Computed values

Task: estimate the r2SCAN+rVV10 result for TiSn2S5Se (space group Cm).
Answer: volume of the unit cell 406.7 Å³ and number of formula units Z 2

Task: estimate the r2SCAN+D3(BJ) result for Sr3SiCl2 (space group Immm).
Answer: unit cell volume (12 atoms) 367.5 Å³

Task: estimate the r2SCAN meta-GGA result for Bi2BaO4 (space group C2/m).
Answer: cell volume V (28 atoms) 602.8 Å³ and volume per atom 21.53 Å³

Q: What does PBE+D3(BJ) give for ZrS2 (space group P-3m1)?
A: The unit-cell volume is 65.36 Å³ and the number of formula units Z is 1.